Simulation summary

| Crystal | Symmetry | Method | Vibrational entropy at 50 K [J/(mol K)] | Vibrational entropy at 100 K [J/(mol K)] | Vibrational entropy at 200 K [J/(mol K)] | Vibrational entropy at 298 K [J/(mol K)] | Vibrational entropy at 600 K [J/(mol K)] | Vibrational entropy at 1000 K [J/(mol K)] |
|---|---|---|---|---|---|---|---|---|
| Sr3MnAs3 | Pnma, #62 | r²SCAN+rVV10 | 36.4 | 107.8 | 211.4 | 277.9 | 397.6 | 486.5 |
| KGaP4O12 | C2/m | r2SCAN | 25 | 83 | 200 | 301 | 535 | 740 |